With r2SCAN, we obtain for Th₂Ag (I4/mcm) a reflectance (450 nm) of 75 %, a reflectance (550 nm) of 75 %, a reflectance (633 nm) of 74 % and a reflectance (650 nm) of 74 %.

Calculations on BaAuGe₂ (Cmcm) with r2SCAN yield a reflectance (450 nm) of 44 %, a reflectance (550 nm) of 44 %, a reflectance (633 nm) of 47 % and a reflectance (650 nm) of 48 %.

Calculations on YZrCo₄ (F-43m) with r2SCAN yield a reflectance (450 nm) of 61 %, a reflectance (550 nm) of 61 %, a reflectance (633 nm) of 59 % and a reflectance (650 nm) of 59 %.

Calculations on Sr₂Pd₄Bi₃As (P-4m2) with r2SCAN yield a reflectance (450 nm) of 31 %, a reflectance (550 nm) of 46 %, a reflectance (633 nm) of 60 % and a reflectance (650 nm) of 62 %.

With r2SCAN, we obtain for Sr₃Zn₈In₃ (Immm) a reflectance (450 nm) of 69 %, a reflectance (550 nm) of 71 %, a reflectance (633 nm) of 72 % and a reflectance (650 nm) of 72 %.

Calculations on ZnGa₅Al₆ (C2/m) with r2SCAN yield a reflectance (450 nm) of 93 %, a reflectance (550 nm) of 92 %, a reflectance (633 nm) of 92 % and a reflectance (650 nm) of 92 %.

Calculations on Ca3Zn2In4 (C2/m) with r2SCAN yield a reflectance (450 nm) of 53 %, a reflectance (550 nm) of 61 %, a reflectance (633 nm) of 67 % and a reflectance (650 nm) of 67 %.

Calculations on TaW₃Mo₈ (Immm) with r2SCAN yield a reflectance (450 nm) of 58 %, a reflectance (550 nm) of 56 %, a reflectance (633 nm) of 59 % and a reflectance (650 nm) of 60 %.

Calculations on PdAu₂O₄ (P4/ncc) with r2SCAN yield a reflectance (450 nm) of 34 %, a reflectance (550 nm) of 32 %, a reflectance (633 nm) of 32 % and a reflectance (650 nm) of 33 %.

With r2SCAN, we obtain for ZrNb₂Ga (Cmcm) a reflectance (450 nm) of 49 %, a reflectance (550 nm) of 58 %, a reflectance (633 nm) of 59 % and a reflectance (650 nm) of 59 %.

Calculations on ScNiPtZn (F-43m) with r2SCAN yield a reflectance (450 nm) of 40 %, a reflectance (550 nm) of 53 %, a reflectance (633 nm) of 56 % and a reflectance (650 nm) of 56 %.

With r2SCAN, we obtain for Ti₃Ni₄Zn₂ (P-3m1) a reflectance (450 nm) of 56 %, a reflectance (550 nm) of 51 %, a reflectance (633 nm) of 51 % and a reflectance (650 nm) of 50 %.

Calculations on Ni₃Be₂Si₂ (R3m) with r2SCAN yield a reflectance (450 nm) of 37 %, a reflectance (550 nm) of 51 %, a reflectance (633 nm) of 64 % and a reflectance (650 nm) of 65 %.

Calculations on NbCuGa (I4/mmm) with r2SCAN yield a reflectance (450 nm) of 49 %, a reflectance (550 nm) of 49 %, a reflectance (633 nm) of 51 % and a reflectance (650 nm) of 51 %.

With r2SCAN, we obtain for HfZnAl (P-6m2) a reflectance (450 nm) of 45 %, a reflectance (550 nm) of 47 %, a reflectance (633 nm) of 49 % and a reflectance (650 nm) of 50 %.

With r2SCAN, we obtain for Sc3ZrGe2C2 (P3m1) a reflectance (450 nm) of 48 %, a reflectance (550 nm) of 56 %, a reflectance (633 nm) of 55 % and a reflectance (650 nm) of 55 %.